r²SCAN's bands fitted to HSE06's (with spin-orbit coupling) gives BeO (beryllium oxide) (space group No. 58) (temperature: 300, bands: hse06, doping: 19) a band gap Eg used in the calculation (HSE06 including spin–orbit interaction, overlap counted as negative) of 9.40 eV.